Computed values

With rVV10, we obtain for orthorhombic perovskite sodium trifluoromanganate a unit cell volume of 256.0 Å³, a number of formula units Z of 4 and a volume per atom of 12.80 Å³.
With SevenNet-0+D3(BJ) (machine-learned potential), we obtain for GaAlO3 (space group Cc) a volume of the unit cell of 278.2 Å³ and a number of atoms in the cell of 20.
Calculations on CaLaNiPd (space group Amm2) with r²SCAN yield a conventional cell volume of 186.1 Å³ and a number of atoms in the cell of 8.
With r2SCAN+rVV10, we obtain for AuInZrTe3 (space group P21/m) a conventional cell volume of 343.4 Å³ and a number of atoms in the cell of 12.
With r²SCAN, we obtain for rubidium hexafluororuthenate(V) (space group R-3m) a unit cell volume (hexagonal axes) of 389.5 Å³ and a number of formula units Z of 3.
With PET-OMat-S (machine-learned potential), we obtain for LiYS2 (space group R-3m) a unit cell volume (hexagonal axes, 12 atoms) of 244.8 Å³.
Calculations on AlSeCl (space group Pca2_1) with r2SCAN+rVV10 yield a cell volume of 310.0 Å³ and a number of atoms in the cell of 12.
With PBEsol, we obtain for cubic Sr2Si (space group Fm-3m) a unit-cell volume of 428.6 Å³ and a number of formula units Z of 4.
Calculations on Pd3Ni7 (space group C2/m) with PBEsol yield a unit-cell volume of 235.1 Å³, a number of atoms in the cell of 20 and a volume per atom of 11.76 Å³.
Calculations on SrN2 (space group I4/mmm) with PBEsol yield a conventional cell volume (6 atoms) of 88.85 Å³.
With PBE, we obtain for Sc3P2 (space group P4/m) a volume of the conventional unit cell (20 atoms) of 384.4 Å³ and a volume per atom of 19.22 Å³.
Calculations on K2Hg3Ge2Te8 (space group C2) with PET-OMat-S (machine-learned potential) yield a volume of the unit cell of 1167 Å³, a number of formula units Z of 2 and a volume per atom of 38.91 Å³.
With r2SCAN+rVV10, we obtain for stannous sulfide (space group P4_12_12) a unit cell volume of 386.4 Å³ and a number of atoms in the cell of 16.
Calculations on SrAlSnH (space group P3m1) with LDA yield a unit cell volume of 83.47 Å³ and a number of atoms in the cell of 4.
With r²SCAN, we obtain for titanium nickelide (space group Pnma) a unit cell volume (Z = 4) of 106.9 Å³.
With r²SCAN, we obtain for In3AlSbP3 (space group Pmm2) a volume of the unit cell of 211.9 Å³ and a number of formula units Z of 1.